Computed values

formula & space group & theory & remark & net moment m per formula unit [μB] \\
\hline
CaAgP & P63/mmc & DFT-PBEsol & - & 0.00 \\
SbTeI & R3m & HSE06+D3 & - & 0.00 \\
K4Ti9O20 & C2 & r2SCAN+U & - & 0.00 \\
Cs2MgHg2Te4 & C2/c & r2SCAN+rVV10 & - & 0.00 \\
CeAg2Cd & Fm-3m & DFT (r2SCAN) & another spin order may be lower & 1.35 \\
wurtzite LaN & P63mc & DFT (r2SCAN) & - & 0.00 \\
MgGeP2 & I-42d & optB86b-vdW & - & 0.00 \\
Sc4Ti2Zn7 & R3m & DFT-PBEsol & another spin order may be lower & 3.20 \\